Calculated properties

Task: estimate the PBEsol+D3(BJ) result for Cd₅SSe₄ (space group R3m, no. 160).
Answer: unit-cell volume (hexagonal axes, 30 atoms) 801.9 Å³